Crystal	Symmetry	Case	Functional	Remark	Result
hexagonal Mg14AlSi	P-6m2, hexagonal	-	r2SCAN	-	volume-specific absorption cross-section σ_abs/V of a small sphere in H₂O (400–700 nm) 5.6 μm²/μm³; volume-specific absorption cross-section σ_abs/V of a small sphere in H₂O (700–1350 nm) 1.5 μm²/μm³
glassy Hf-Sc-Al-O-N (cation ratio Hf:Sc:Al = 60:30:10, N/(N+O) = 0.31)	-	-	r2SCAN+rVV10	a learned potential made the glass	dens. 7.66 g/cm^3
triclinic KNaB12H12	P1, triclinic	-	r2SCAN	-	valence-band hole effective mass at an angle of 19° to a 6.0 m₀; m*h (17° off [1−10]) 14 m₀; hole effective mass at 12° from the normal to the ab plane 28 m₀
tetragonal BaCuSeF	P4/nmm, tetragonal	substitutional sulfur on the fluorine site (S_F), 1 in 8	HSE06	doubtful: it includes the strain energy of another functional's geometry	ΔE_sub 5.81 eV
antiperovskite Ca3BiN	Pm-3m, cubic	-	a calculation of effective masses (r2SCAN on HSE06's structure, without spin-orbit coupling)	-	magnitude of the exchange splitting of the valence band edge 0.00 eV
orthorhombic HfNb2Mo	Cmmm, orthorhombic	-	PBEsol	-	average DOS within approximately ±0.4 eV of the Fermi level 1.159 states/eV per atom
Sr2InPuS5	Cmc21	-	r2SCAN+rVV10	-	In–S nearest-neighbor distance 2.40 angstrom; Pu–S nearest-neighbor distance 2.74 angstrom; Sr–S nearest-neighbor distance 3.01 angstrom
orthorhombic SrRhCu2	Pmmn, orthorhombic	-	r2SCAN	-	unscreened Drude plasma frequency ħω_p 3.43 eV; minimum unscreened ħω_p over polarizations 1.95 eV; lowest plasmon energy ħω_pl 6.72 eV; solar absorptance αs (opaque) 46 %; luminous transmittance of a 10 nm thick film 27 %; width of the energy range where the principal components of Re ε differ in sign 0.00 eV
trigonal Y2O2Te (yttrium oxytelluride)	P-3m1, trigonal	-	r2SCAN	-	calculated smallest direct gap 1.26 eV
tetragonal BaZnPF	P4/nmm, tetragonal	substitutional nickel on the zinc site (Ni_Zn)	r2SCAN with HSE06 band edges	-	emission FWHM at 300 K for electron capture in charge state +1 0.30 eV
Fe4Rh2GaSi	P-4m2	-	r2SCAN	-	enthalpy of formation -0.35 eV atom⁻¹
Ba2ScSbO6	Fm-3m	Sc vacancy	r2SCAN with HSE06 band edges	further charges may be stable	no-phonon line energy for electron trapping by the defect in charge state +1 4.09 eV; relaxation energy E_rel (electron capture, initial charge +1) 1.25 eV; average phonon energy ⟨ħω⟩ for electron trapping at a defect of charge +1 90 meV; classical barrier for electron capture by multiphonon emission at a center of charge +1 1.61 eV; emission peak energy for radiative electron capture in charge state +1 2.84 eV; emission FWHM at 300 K for electron capture in charge state +1 0.82 eV